First-principles data

r²SCAN shifted to the HSE06 gap predicts that AgAuCs₂H₆ (I4/mmm) has a n(0) of 1.99, a high-frequency dielectric constant of 3.98, a real part of the complex refractive index at 589 nm of 2.11, a zero-frequency electronic birefringence Δn(0) of 0.180, an optical birefringence at 589 nm of 0.249 and an Abbe's number of 10.

HSEsol predicts that Bi₃Sn (Pmm2) has a calculated band gap Eg of 0.0 eV.

DFT (r2SCAN) predicts that Cu₃DyGa₂ (P6/mmm) has a R(450 nm) of 39 %, a R(550 nm) of 52 %, a R(633 nm) of 57 % and a R(650 nm) of 58 %.

DFT (r2SCAN) gives the (111) surface of InPt₅Si (P4/mmm) a work function of 4.9 eV.